Simulation summary

With DFT (r2SCAN), we obtain for ZnHfN2 in P3m1 a Psp of 61.8 μC/cm2, a barrier height for polarisation switching, upper bound of 87.4 meV per atom, an upper limit on the depth of the polar energy well of 87.4 meV per atom, an upper limit on the intrinsic ferroelectric switching field Esw of 31.2 MV/cm and an E_nonpolar − E_polar of 87.4 meV per atom.
Calculations on PZT 75/25 in Cm with DFT (r2SCAN) yield a Psp of 81.0 μC/cm2, a barrier height for polarisation switching, upper bound of 39.2 meV per atom, an upper limit on the depth of the polar energy well of 39.2 meV per atom, an upper limit on the intrinsic ferroelectric switching field Esw of 9.3 MV/cm and an E_nonpolar − E_polar of 39.2 meV per atom.